compound	space group	functional	remark	B/G	longitudinal sound velocity vL [km s⁻¹]	shear wave velocity [km s⁻¹]	vm [km s⁻¹]	Debye temperature [K]	minimum lattice contribution to the thermal conductivity [W/(m K)]
cadmium phosphorus triselenide (Cd2P2Se6)	R-3, rhombohedral	r2SCAN+rVV10	-	1.73	3.14	1.79	1.99	203	0.44
LiNb4O6	Pmmm	DFT-r2SCAN	metallic, and in good metals electrons carry most of the heat	2.06	7.59	4.12	4.60	585	1.6
vanadium(III) oxyfluoride (VOF)	P21, monoclinic	r2SCAN+U	-	2.43	7.77	4.01	4.49	601	1.8
La3Cu2Zn9	Immm, orthorhombic	DFT-r2SCAN	metallic, and in good metals electrons carry most of the heat	2.53	3.98	2.03	2.27	254	0.63
Sc2Ir2Ga3Ge	Cm, monoclinic	DFT-r2SCAN	metallic, and in good metals electrons carry most of the heat	2.74	4.62	2.29	2.57	299	0.78
SrMg3In2	C2/m, monoclinic	DFT-r2SCAN	metallic, and in good metals electrons carry most of the heat	1.87	4.00	2.24	2.49	245	0.52
NaMg(SO4)F	C2/c	DFT-r2SCAN	-	1.70	6.37	3.66	4.06	537	1.5
Sc3Zn2Sn	Cmmm	DFT-r2SCAN	metallic, and in good metals electrons carry most of the heat	2.28	4.82	2.53	2.83	312	0.75
Pd8Si2Bi	C2/m	DFT-r2SCAN	metallic, and in good metals electrons carry most of the heat	3.45	4.37	2.00	2.25	268	0.74
Cs6OCl4	R-3c, rhombohedral	r2SCAN+rVV10	-	1.81	2.65	1.50	1.66	148	0.28
PtZn2Ge	P63/mmc, hexagonal	DFT-r2SCAN	metallic, and in good metals electrons carry most of the heat	4.62	4.01	1.64	1.86	220	0.64
Zr4Co2N	Fd-3m, cubic	DFT-r2SCAN	metallic, and in good metals electrons carry most of the heat	1.90	5.96	3.31	3.69	435	1.1
CuPd2Te6	P-31m, trigonal	r2SCAN+rVV10	metallic, and in good metals electrons carry most of the heat	2.64	3.56	1.78	2.00	206	0.48
VMn2Al3	P4mm, tetragonal	DFT-r2SCAN	metallic, and in good metals electrons carry most of the heat	1.37	6.33	3.85	4.26	524	1.3
NbPt6In	P4/mmm, tetragonal	DFT-r2SCAN	metallic, and in good metals electrons carry most of the heat	2.63	4.47	2.24	2.52	298	0.79
La2AgZn	Fm-3m, cubic	DFT-r2SCAN	metallic, and in good metals electrons carry most of the heat	2.87	3.33	1.63	1.83	181	0.40
Yb2O2S	P-3m1	DFT-r2SCAN	-	1.77	5.05	2.87	3.19	380	0.96
Mn2Al9	P21/c, monoclinic	DFT-r2SCAN	metallic, and in good metals electrons carry most of the heat	1.64	6.28	3.64	4.04	483	1.2
HoSnGe	Cmcm	DFT-r2SCAN	metallic, and in good metals electrons carry most of the heat	1.59	3.99	2.33	2.59	269	0.59
Pt5Ag2Zn	I4/mmm, tetragonal	DFT-r2SCAN	metallic, and in good metals electrons carry most of the heat	3.48	4.00	1.82	2.06	246	0.69
Sc7SnS5	Cmcm, orthorhombic	DFT-r2SCAN	metallic, and in good metals electrons carry most of the heat	2.06	6.34	3.44	3.84	427	1.0
Y2Ni15Zn2	R-3m, rhombohedral	DFT-r2SCAN	metallic, and in good metals electrons carry most of the heat	2.20	5.70	3.03	3.39	435	1.2
ScMg2CBi	P4/mmm	DFT-r2SCAN	metallic, and in good metals electrons carry most of the heat	1.23	5.53	3.46	3.81	430	1.0
Sc3RhGa5	P-62m, hexagonal	DFT-r2SCAN	metallic, and in good metals electrons carry most of the heat	1.56	5.65	3.32	3.68	424	1.0
Zr2VCo2	Immm, orthorhombic	DFT-r2SCAN	metallic, and in good metals electrons carry most of the heat	3.65	5.52	2.47	2.79	331	0.93
Cu2GeSeS2	Imm2, orthorhombic	DFT-r2SCAN	-	2.25	4.98	2.63	2.94	326	0.79
Cu2AuGeSe4	I-42m, tetragonal	DFT-r2SCAN	metallic, and in good metals electrons carry most of the heat	3.48	3.82	1.74	1.96	208	0.51
SrFeAgP	P4/nmm, tetragonal	DFT-r2SCAN	metallic, and in good metals electrons carry most of the heat	2.24	4.05	2.14	2.39	259	0.61
YMnRh2	Fm-3m	DFT-r2SCAN	metallic, and in good metals electrons carry most of the heat	2.51	4.90	2.50	2.80	325	0.84
La4Mg5Co2	P2/m, monoclinic	DFT-r2SCAN	metallic, and in good metals electrons carry most of the heat	3.06	3.44	1.64	1.85	183	0.42
Ca3LaAu4	Im-3m	DFT-r2SCAN	metallic, and in good metals electrons carry most of the heat	2.69	3.21	1.60	1.80	185	0.43
Ca2FePt3Si4	P-4m2, tetragonal	DFT-r2SCAN	metallic, and in good metals electrons carry most of the heat	2.73	4.82	2.39	2.68	310	0.80